First-principles data

r2SCAN run on LaRh₃Zn₂ in P6/mmm, #191 finished: energy above hull = 15 meV/atom, cohesive energy = 4.46 eV/atom, states at Fermi level = 0.50 per eV per atom, unenhanced Sommerfeld coefficient = 7.08 mJ/(mol K²), density = 9.30 g/cm³
r2SCAN run on MnPt₅Ge in P4/mmm, #123 finished: energy above hull = 0.0 meV/atom, cohesive energy = 5.55 eV/atom, states at Fermi level = 0.54 per eV per atom, unenhanced Sommerfeld coefficient = 8.96 mJ/(mol K²), density = 16.66 g/cm³, formation energy with spin-orbit coupling = -0.443 eV/atom
r²SCAN+rVV10 run on Ag₃Br₃Cl₂ in Cm, #8 finished: energy above hull = 38 meV/atom, cohesive energy = 2.50 eV/atom, states at Fermi level = 0.17 per eV per atom, unenhanced Sommerfeld coefficient = 3.28 mJ/(mol K²), density = 4.95 g/cm³
r2SCAN run on Ba₂IrGa₇ in P4̄m2, #115 finished: energy above hull = 89 meV/atom, cohesive energy = 3.57 eV/atom, states at Fermi level = 0.37 per eV per atom, unenhanced Sommerfeld coefficient = 8.8 mJ/(mol K²), density = 7.28 g/cm³, formation energy with spin-orbit coupling = -0.457 eV/atom
r2SCAN run on Y2Pt6Si in C2/m finished: energy above hull = 29 meV/atom, cohesive energy = 6.37 eV/atom, states at Fermi level = 0.34 per eV per atom, unenhanced Sommerfeld coefficient = 7.20 mJ/(mol K²), density = 14.38 g/cm³, formation energy with spin-orbit coupling = -1.107 eV/atom
r2SCAN run on HfCrCo in Amm2, #38 finished: energy above hull = 197 meV/atom, cohesive energy = 4.94 eV/atom, states at Fermi level = 0.88 per eV per atom, unenhanced Sommerfeld coefficient = 6.24 mJ/(mol K²), density = 10.99 g/cm³, formation energy with spin-orbit coupling = -0.083 eV/atom
r²SCAN+rVV10 run on La₅Bi₄Te in Immm, #71 finished: energy above hull = 3 meV/atom, cohesive energy = 4.82 eV/atom, states at Fermi level = 0.29 per eV per atom, unenhanced Sommerfeld coefficient = 6.9 mJ/(mol K²), density = 7.69 g/cm³, formation energy with spin-orbit coupling = -1.421 eV/atom
r²SCAN+rVV10 run on BaIrBi₂ in Cmcm, #63 finished: energy above hull = 93 meV/atom, cohesive energy = 4.25 eV/atom, states at Fermi level = 0.46 per eV per atom, unenhanced Sommerfeld coefficient = 4.40 mJ/(mol K²), density = 10.45 g/cm³, formation energy with spin-orbit coupling = -0.476 eV/atom
r2SCAN run on Zr₂Co₃CuAl₂ in P3m1, #156 finished: energy above hull = 114 meV/atom, cohesive energy = 4.95 eV/atom, states at Fermi level = 0.54 per eV per atom, unenhanced Sommerfeld coefficient = 10.24 mJ/(mol K²), density = 6.64 g/cm³
r2SCAN run on Zr₉Ni₂P₄ in P4/mbm, #127 finished: energy above hull = 0.0 meV/atom, cohesive energy = 6.01 eV/atom, states at Fermi level = 0.95 per eV per atom, unenhanced Sommerfeld coefficient = 33.8 mJ/(mol K²), density = 6.59 g/cm³
r2SCAN run on FeCoPt₂ in P4/mmm, #123 finished: energy above hull = 0.0 meV/atom, cohesive energy = 5.48 eV/atom, states at Fermi level = 0.42 per eV per atom, unenhanced Sommerfeld coefficient = 3.96 mJ/(mol K²), density = 15.36 g/cm³, formation energy with spin-orbit coupling = -0.280 eV/atom
r2SCAN run on Sc₆AuSb₂ in P6̄2m, #189 finished: energy above hull = 35 meV/atom, cohesive energy = 4.43 eV/atom, states at Fermi level = 0.63 per eV per atom, unenhanced Sommerfeld coefficient = 13.41 mJ/(mol K²), density = 5.70 g/cm³, formation energy with spin-orbit coupling = -0.817 eV/atom
r2SCAN run on Mg5InAl2 in I4/mcm finished: energy above hull = 83 meV/atom, cohesive energy = 2.25 eV/atom, states at Fermi level = 0.37 per eV per atom, unenhanced Sommerfeld coefficient = 7.04 mJ/(mol K²), density = 2.76 g/cm³
r2SCAN run on YZn₄Si₂ in Cmmm, #65 finished: energy above hull = 91 meV/atom, cohesive energy = 3.02 eV/atom, states at Fermi level = 0.25 per eV per atom, unenhanced Sommerfeld coefficient = 4.06 mJ/(mol K²), density = 5.88 g/cm³
r2SCAN run on BaEuCd₄ in P6/mmm, #191 finished: energy above hull = 0.0 meV/atom, cohesive energy = 1.80 eV/atom, states at Fermi level = 0.68 per eV per atom, unenhanced Sommerfeld coefficient = 9.60 mJ/(mol K²), density = 6.78 g/cm³
r2SCAN run on Ba₂AuZn₃ in Fmmm, #69 finished: energy above hull = 33 meV/atom, cohesive energy = 2.38 eV/atom, states at Fermi level = 0.56 per eV per atom, unenhanced Sommerfeld coefficient = 7.86 mJ/(mol K²), density = 6.59 g/cm³, formation energy with spin-orbit coupling = -0.399 eV/atom
r2SCAN run on BaCu₂Ge₂ in I4/mmm, #139 finished: energy above hull = 37 meV/atom, cohesive energy = 3.86 eV/atom, states at Fermi level = 0.37 per eV per atom, unenhanced Sommerfeld coefficient = 4.40 mJ/(mol K²), density = 6.78 g/cm³
r2SCAN run on Sc₂Cu₃Ag in P4mm, #99 finished: energy above hull = 19 meV/atom, cohesive energy = 4.01 eV/atom, states at Fermi level = 0.35 per eV per atom, unenhanced Sommerfeld coefficient = 4.98 mJ/(mol K²), density = 6.81 g/cm³
r2SCAN run on Ni4GaGe in Pmc21 finished: energy above hull = 0.0 meV/atom, cohesive energy = 4.53 eV/atom, states at Fermi level = 0.36 per eV per atom, unenhanced Sommerfeld coefficient = 5.16 mJ/(mol K²), density = 9.12 g/cm³
r2SCAN run on ZrTa₂C in Cmmm, #65 finished: energy above hull = 67 meV/atom, cohesive energy = 7.78 eV/atom, states at Fermi level = 0.55 per eV per atom, unenhanced Sommerfeld coefficient = 5.16 mJ/(mol K²), density = 11.87 g/cm³, formation energy with spin-orbit coupling = -0.481 eV/atom
r²SCAN+U+rVV10 run on W₂NI₈ in P1̄, #2 finished: energy above hull = 105 meV/atom, states at Fermi level = 0.24 per eV per atom, unenhanced Sommerfeld coefficient = 6.2 mJ/(mol K²), density = 6.14 g/cm³, states at Fermi level with spin-orbit coupling = 0.28 per eV per atom
r2SCAN run on La₂Ir₂Al in C2/c, #15 finished: energy above hull = 0.0 meV/atom, cohesive energy = 6.02 eV/atom, states at Fermi level = 0.42 per eV per atom, unenhanced Sommerfeld coefficient = 5.00 mJ/(mol K²), density = 10.23 g/cm³, formation energy with spin-orbit coupling = -0.865 eV/atom
r2SCAN run on Dy₃Ni₆Si₂ in Im3̄m, #229 finished: energy above hull = 0.0 meV/atom, states at Fermi level = 0.26 per eV per atom, unenhanced Sommerfeld coefficient = 6.7 mJ/(mol K²), density = 9.04 g/cm³
r2SCAN run on Co₂PtTe₄ in Fd3̄m, #227 finished: energy above hull = 62 meV/atom, cohesive energy = 3.66 eV/atom, states at Fermi level = 0.32 per eV per atom, unenhanced Sommerfeld coefficient = 5.25 mJ/(mol K²), density = 8.81 g/cm³, formation energy with spin-orbit coupling = -0.181 eV/atom